Computed values

orthorhombic V$_{3}$GeC [Cmcm] / PET-OMAD-S (machine-learned potential) / cell volume: 234.3 Å³ / number of formula units Z: 4
orthorhombic ordered Hf$_{0.75}$Zr$_{0.25}$ [Pmm2] / DFT-PBEsol / unit-cell volume (4 atoms): 87.29 Å³
orthorhombic Ta$_{3}$C$_{2}$ [Immm] / DFT (r2SCAN) / volume of the conventional unit cell: 128.5 Å³ / number of formula units Z: 2 / volume per atom: 12.85 Å³
CoMn2SnO6 [R3] / BLYP / unit-cell volume (hexagonal axes): 336.3 Å³ / number of atoms in the cell: 30
monoclinic In$_{4}$PAs$_{3}$ [C2/m] / DFT (r2SCAN) / volume of the unit cell: 358.4 Å³ / number of formula units Z: 2
orthorhombic CoRhAs$_{2}$ [Pmc2$_{1}$] / PET-OMat-S (machine-learned potential) / cell volume (8 atoms): 117.6 Å³ / volume per atom: 14.70 Å³
hexagonal Mg$_{7}$Zn [P$\bar{6}$m2] / BEEF-vdW / volume of the unit cell: 174.0 Å³ / number of formula units Z: 1 / volume per atom: 21.74 Å³
Zn4SSe3 [I-42m] / DFT (r2SCAN) / unit-cell volume (16 atoms): 350.3 Å³
BeV2O2F2 [I41md] / r²SCAN+U / unit cell volume: 278.0 Å³ / number of atoms in the cell: 28
MgTi2Au [P21/m] / DFT (r2SCAN) / unit cell volume: 140.1 Å³ / number of atoms in the cell: 8 / volume per atom: 17.51 Å³
tetragonal In$_{2}$Si [I4/mcm] / hybrid DFT (HSE06) / unit cell volume: 275.7 Å³ / number of atoms in the cell: 12
orthorhombic Sr$_{3}$CoN$_{3}$ [Cmcm] / DFT (r2SCAN) / volume of the unit cell (28 atoms): 497.8 Å³